DFT results

1. CrMnIrAl (space group F-43m): DFT (r2SCAN) number of 3d electrons per chromium atom in filled states 5.1, DOS-weighted average of E − E$_{F}$ over occupied Cr 3d states -2.48 eV, number of 3d electrons per manganese atom in filled states 5.5, DOS-weighted average of E − E$_{F}$ over occupied Mn 3d states -2.95 eV, number of 5d electrons per iridium atom in filled states 8.1, DOS-weighted average of E − E$_{F}$ over occupied Ir 5d states -3.33 eV
2. NaAlGe (space group P4/nmm, tetragonal): r²SCAN+SOC (remark: The undoped crystal's own electrons and holes change the coefficient by 10 μV/K or more up to 10²⁰ per cm³ at 300 K, up to 10²¹ at 600 K and up to 10²¹ at 900 K, and the second set's often at heavier doping and lower temperature too. Those values hang on the overlap, and on giving electrons and holes the same relaxation time. r2SCAN can close a real gap. HSE06 gives these bands no gap) intrinsic a-axis conductivity per unit relaxation time (σ$_{a}$/τ) at T = 300 K 56 ×10¹⁸ per Ω m s, intrinsic a-axis conductivity per unit relaxation time (σ$_{a}$/τ) at T = 600 K 63 ×10¹⁸ per Ω m s, intrinsic a-axis conductivity per unit relaxation time (σ$_{a}$/τ) at T = 900 K 72 ×10¹⁸ per Ω m s, undoped electrical conductivity over relaxation time along the c axis at 300 K 2.2 ×10¹⁸ per Ω m s, undoped electrical conductivity over relaxation time along the c axis at 600 K 1.8 ×10¹⁸ per Ω m s, undoped electrical conductivity over relaxation time along the c axis at 900 K 1.6 ×10¹⁸ per Ω m s
3. SrCa$_{2}$Cu$_{2}$Si$_{2}$ (space group R$\bar{3}$m, rhombohedral): DFT (r2SCAN) reflectance at 450 nm 49 %, reflectance at 550 nm 57 %, reflectance at 633 nm 53 %, reflectance at 650 nm 52 %
4. TiTaB2 (space group Amm2): DFT (r2SCAN) N(E$_{F}$) 0.36 per eV per atom
5. full-Heusler Co$_{2}$FeSn: HSE12s average volume per atom 14 Å³ per atom
6. Y$_{3}$IrGa$_{5}$ (space group P$\bar{6}$2m, hexagonal): DFT (r2SCAN) interband ε$_{2}$ averaged over 800–2500 nm 25
7. BaLa4Cr4TiO15 (space group Cmmm): r²SCAN+U hole effective mass along the c axis 2.9 m0, hole effective mass along the a axis 7.4 m0
8. Er$_{2}$CI$_{2}$ (space group P$\bar{3}$m1, trigonal): r²SCAN+rVV10 (remark: 4f levels left out) energy above hull (E$_{hull}$) 0.0 meV per atom, ρ 7.65 g/cm3, spin-orbit-corrected formation energy per atom -1.207 eV per atom
9. ordered Ta$_{0.2}$Nb$_{0.8}$Mo (space group P4/mmm, tetragonal): DFT (r2SCAN) average volume per atom 17 Å³ per atom
10. CaGa$_{2}$As$_{2}$ (space group R$\bar{3}$m, rhombohedral), silicon substituting for arsenic, under the most favorable growth conditions for the defect: r²SCAN with HSE06 band edges ΔH$_{f}$ (E$_{F}$ = E$_{VBM}$ + E$_{g}$/2) -0.13 eV
11. ordered Mg$_{0.4}$Zn$_{0.6}$Se (space group I$\bar{4}$m2, tetragonal): WC softest optical mode frequency at q = 0 (negative if unstable) 37.57 cm⁻¹
12. FeNiPt (space group Cm, monoclinic): DFT (r2SCAN) number of 3d electrons per iron atom in filled states 6.5, DOS-weighted average of E − E$_{F}$ over occupied Fe 3d states -3.48 eV, number of 3d electrons per nickel atom in filled states 8.8, DOS-weighted average of E − E$_{F}$ over occupied Ni 3d states -2.10 eV, number of 5d electrons per platinum atom in filled states 9.1, DOS-weighted average of E − E$_{F}$ over occupied Pt 5d states -3.94 eV